Computed values

Within LDA, Nb3VP4 (P3m1, no. 156) is found to have a unit cell volume (Z = 1) of 119.3 Å³ and a volume per atom of 14.92 Å³.

MoNi2 (P6/mmm, no. 191) was studied in r²SCAN, where its unit cell volume equals 36.03 Å³, its number of atoms in the cell equals 3 and its volume per atom equals 12.01 Å³.